DFT results

tetragonal Au2Co5FeN2 (I4/mmm) / PBEsol (remark: another spin order may be lower) / total magnetic moment: 9.30 μB per formula unit
V3Ti2Ge3 (P63/mcm) / PBE (remark: another spin order may be lower) / total magnetic moment per formula unit: 2.60 μB
orthorhombic CoErSi (Pnma) / r2SCAN (remark: 4f moments left out) / magnetic moment: 0.00 μB/formula unit
TlNb3O8 (P21/m) / r²SCAN+rVV10 / magnetic moment per formula unit: 0.00 μB
triclinic PbSb3N36 (P1) / r²SCAN+rVV10 / magnetic moment: 0.00 μB per formula unit
Cs3PuBr6 (P21/c) / r²SCAN+U / total magnetic moment: 5.0 μB per formula unit
trigonal Ba2XeO6 (P-3m1) / r²SCAN+rVV10 / net magnetic moment: 0.00 μB per formula unit
tetragonal Ir2Ti (I4_1/amd) / r2SCAN / net magnetic moment per formula unit: 0.00 μB
monoclinic Zn5Pd2Ti4 (P2/m) / r2SCAN / total magnetic moment per formula unit: 0.18 μB
BaMnSn2 (I4/mmm) / BLYP / total magnetic moment: 0.00 μB/formula unit
cubic Ni3Fe5 (Im-3m) / LDA (remark: another spin order may be lower) / magnetic moment: 15.17 μB per formula unit
cubic LiNaTe (F-43m) / r²SCAN+rVV10 / total spin moment: 0.00 μB per formula unit
GdSeI (Pmmn) / r²SCAN+rVV10 / total spin moment: 0.00 μB per formula unit
tetragonal Mn2Y2RaO7 (I4/mmm) / r²SCAN+U / magnetic moment per formula unit: 8.00 μB
monoclinic ZrCuAgTe3 (C2/m) / r²SCAN+rVV10 / total spin moment: 0.00 μB per formula unit
CsBeB3N4 (P63/mmc) / r2SCAN / magnetic moment: 0.00 μB/formula unit